Crystal & Symmetry & Functional & Bulk elastic modulus [GPa] \\
\hline
As3 Ga3 In1 N1 & Pmm2 & DFT (PBEsol) & 79 \\
BaMg2AgGe & I4mm & DFT (r2SCAN) & 45 \\
Pb6 S2 Se3 Te1 & P2/m & MACE-MPA-0 (machine-learned potential) & 44 \\
Co1 Ir4 Ru3 & Amm2 & SevenNet-l3i5 (machine-learned potential) & 326 \\
Ba2MgF6 & I4/mmm & DFT (PBEsol) & 65 \\
As3 Hf1 Y2 & P-3m1 & DFT (r2SCAN) & 98 \\
As1 Cu3 S4 & I-42m & r2SCAN+rVV10 & 86 \\
Al2 Fe1 La1 Mg1 & P4/mmm & DFT (r2SCAN) & 63 \\
ordered Mg$_{0.5}$Zn$_{0.5}$Hf$_{0.5}$Ti$_{0.5}$Al$_{2}$ & Pmm2 & DFT (r2SCAN) & 103 \\
N3 Ta2 V1 & R32 & DFT (r2SCAN) & 354 \\
Ga1 Hf1 Rh1 Sc1 & P4mm & DFT (r2SCAN) & 118 \\
BaV$_{2}$O$_{6}$·H$_{2}$O & P2$_{1}$2$_{1}$2$_{1}$ & r2SCAN+rVV10, Reuss's bound, as under hydrostatic pressure & 34 \\
Ni2 Pd1 Sc4 Zn1 & R-3m & DFT (r2SCAN) & 108 \\
Ca1 Li2 Se4 Si1 & I-42m & r2SCAN+rVV10 & 41 \\
ordered Cd$_{0.25}$Hg$_{0.5}$Mg$_{0.25}$Te & I-4 & MACE-MPA-0 (machine-learned potential) & 35 \\
Mo3 Ni1 Ru2 & P-6m2 & DFT (PBEsol) & 283 \\
ordered Ti$_{3}$ZnAl$_{0.5}$In$_{1.5}$ & I4mm & DFT (PBEsol) & 115 \\
Hg2 S4 Sn1 & P-42m & r2SCAN+rVV10 & 37 \\
Ta5 W1 & Cmmm & DFT (r2SCAN) & 217 \\
Ca1 Ga2 Pt2 & P4/nmm & DFT (r2SCAN) & 119 \\
C1 Te1 V2 & P6$_{3}$/mmc & PET-MAD-S 1.6 (machine-learned potential) & 155 \\
O4 Sn2 Zr1 & P2$_{1}$/c & r2SCAN+rVV10 & 45 \\
Ti3Cu4Al2 & P-3m1 & DFT (r2SCAN) & 140 \\
Cd1 Ga2 & I4/mmm & DFT (r2SCAN) & 57 \\